According to r2SCAN, AgSCN (C2/c) has a highest polar longitudinal frequency of 2196 cm-1.
According to r2SCAN, Ni5S4 (I-42m) has a states at the Fermi level of 0.82 per eV per atom.